r2SCAN+rVV10 run on amorphous 84.4SiO₂–15.6Al₂O₃ (mol%) (remark: a learned potential made the glass) finished: harmonic heat capacity at 100 K = 0.262 J/(g K), harmonic heat capacity at 150 K = 0.417 J/(g K), harmonic heat capacity at 200 K = 0.548 J/(g K), harmonic heat capacity at 250 K = 0.657 J/(g K), harmonic heat capacity at 300 K = 0.749 J/(g K), harmonic heat capacity at 400 K = 0.887 J/(g K)
r2SCAN meta-GGA run on tetragonal ZnMg₃Sc₄ [P4/mmm] finished: occupation n_3d per Sc atom = 2.1, occupied Sc 3d band center relative to the Fermi level = -1.04 eV, occupation n_3d per Zn atom = 9.9, occupied Zn 3d band center relative to the Fermi level = -7.16 eV
HSE06 hybrid DFT run on monoclinic MoTmO₄F [P2₁/c] finished: heat of formation = -2.91 eV atom⁻¹
r2SCAN meta-GGA run on rhombohedral TlRhC₂O₆ [R3̄] finished: avg. Bader charge (Tl) = 0.86 e, avg. Bader charge (Rh) = 1.51 e, avg. Bader charge (C) = 2.35 e, avg. Bader charge (O) = -1.18 e
HSE06 hybrid DFT run on orthorhombic ZrSrO₃ [Cmcm] finished: theoretical E_gap = 5.09 eV
HSE06 hybrid DFT run on monoclinic BiAgSrSe₃ [P2₁/m], (100) surface plane, terminated by Ag over Se, from the bulk band edges finished: surface electron affinity (EA) = 3.84 eV
r2SCAN meta-GGA run on triclinic AuPtF₆ [P1̄] finished: theoretical E_gap = 0.93 eV
r2SCAN meta-GGA run on Ru₄NdP₁₂ skutterudite (remark: metallic, and in good metals electrons carry most of the heat) finished: B/G = 1.58, longitudinal speed of sound = 7.44 km/s, sound velocity vT (shear mode) = 4.36 km/s, Debye sound velocity vD = 4.83 km/s, Debye temperature θD = 577 K, minimum lattice thermal conductivity κ_min = 1.4 W/(m K)
HSE06 + SOC run on orthorhombic MgB₄ [Pnma], positive charge carriers (holes) finished: Seebeck coefficient (1e+18 cm⁻³ doping, 300 K) = 359 μV K⁻¹, Seebeck coefficient (1e+19 cm⁻³ doping, 300 K) = 172 μV K⁻¹, Seebeck coefficient (1e+20 cm⁻³ doping, 300 K) = 48 μV K⁻¹
r2SCAN meta-GGA run on orthorhombic SnAl₂O₄F₂ [Pnma], calculated at 600 K finished: phonon frequency below which 50% of the heat is carried = 73 1/cm, phonon frequency below which 90% of the heat is carried = 313 1/cm
r2SCAN with HSE06 band edges run on Sc2S3 [C2/m], Hf on Sc's site, site 4g at 0 0.33 0, in the growth that favours it most finished: ΔEf(q = +1) with the Fermi energy at the VBM = -1.87 eV, ΔEf(q = 0) with the Fermi energy at the VBM = 0.03 eV
HSE06 hybrid DFT run on tetragonal HfGeO₄ [P4/nbm] finished: theoretical largest gap near EF = 5.884 eV, theoretical energy of the lowest unoccupied state relative to the highest occupied state = 5.884 eV
evGW0@r2SCAN run on orthorhombic GaIn₄P₄Sb [Imm2] finished: theoretical direct band gap = 0.854 eV
G₀W₀@r2SCAN run on 1T-ZrS₂, r2SCAN+rVV10 optimized structure finished: theoretical E_gap = 1.94 eV [measured: band gap 1.82 eV]
HSE12s run on trigonal Cd₃Sn₃SSe₅ [P3m1] finished: theoretical E_gap = 0.84 eV
r2SCAN meta-GGA run on orthorhombic V₂O₅ [Fdd2] finished: conduction-band Fröhlich electron–phonon coupling constant = 2.65, electron polaron stabilization energy = 305 meV, effective mass of the electron polaron = 4.9 m0, dimensionless Fröhlich hole–phonon coupling constant = 5.30, average longitudinal optical (LO) phonon energy = 112 meV